Within r2SCAN with HSE06 band edges, interstitial H in AgCuAl2O4 (space group P-6m2) is found to have a Franck-Condon shift d_FC for capture of a hole by a center of charge 0 of 0.32 eV, a mean phonon energy of the q → q + 1 hole-capture transition with q = 0 of 87 meV and a Huang–Rhys factor (lower bound) for hole capture in the 0 charge state of 3.7.